Calculated properties

In3Zr12Sc (P4/mmm, #123) was studied in r2SCAN, where its width of the photon-energy range with hyperbolic dispersion equals 0.00 eV and its mean interband ε″ (800–2500 nm) equals 53.

Al2ZnSe3S (P1, #1) (absolute temperature 300 K) was studied in r2SCAN, where its κL,a equals 9.6 W/(m K), its κL,b equals 9.7 W/(m K) and its lattice thermal conductivity along [001] equals 11 W/(m K).

Ga6Pt2Mo2Nb (Cm, #8) was studied in r2SCAN, where its volume per atom equals 15.5 Å3/atom.

Within r2SCAN, IrZr6As2 (P-62m, #189) is found to have an ε2 at 0.5 eV excluding the intraband (Drude) term of 57, an ε2 at 0.75 eV excluding the intraband (Drude) term of 48, an ε2 at 1 eV excluding the intraband (Drude) term of 32, an ε2 at 1.25 eV excluding the intraband (Drude) term of 30, an ε2 at 1.5 eV excluding the intraband (Drude) term of 33 and an ε2 at 2 eV excluding the intraband (Drude) term of 21.

MoGd2Ra3O9 (P-3m1, #164) was studied in r2SCAN, where its nearest-neighbour Mo–O distance equals 1.93 angstrom, its nearest-neighbour Gd–O distance equals 2.19 angstrom and its nearest-neighbour Ra–O distance equals 3.00 angstrom.

Ba(BF4)2 (C2/m) was studied in r2SCAN, where its gravimetric heat capacity at constant volume (298 K) equals 0.616 J/(g K).

Within r2SCAN+rVV10 shifted to the HSE06 gap, PdBiKCl6 (P312, #149) is found to have an index of refraction at 589 nm for light polarized perpendicular to the c-axis of 1.98 and a RI at 589 nm (along c) of 1.92.

Within r2SCAN, NbTi2KN4 (P2_1/m, #11) is found to have a volume per atom of 11.5 Å3/atom.